Calculated properties

| crystal | space group | functional | mean-field Néel temperature by linear response [K] |
|---|---|---|---|
| Ac2Cu2O5 | Pbam | r2SCAN linear response | 425 |